Computed values

formula & space group & theory & result \\
\hline
TiPd5Cu4 & P4/mmm & DFT-r2SCAN & Ti-3d N(E$_{F}$) per eV per Ti atom 1.02; Pd-4d N(E$_{F}$) per eV per Pd atom 0.28; Cu-3d N(E$_{F}$) per eV per Cu atom 0.16 \\
Mo3B4 & Immm & DFT-r2SCAN & lowest ω$_{opt}$(Γ) (< 0 if imaginary) 84.76 1/cm \\
rhombohedral Sr$_{3}$IrO$_{6}$ & R$\bar{3}$ & DFT-r2SCAN & E$_{hull}$ 38 meV/atom; cohesive energy (E$_{coh}$) 5.22 eV/atom; volumetric mass density 5.75 g/cm^3; formation enthalpy with spin-orbit coupling -2.276 eV/atom \\
monoclinic In$_{3}$GaSe$_{2}$S$_{2}$ & Pm & DFT-r2SCAN & electron effective mass 0.24 m_e \\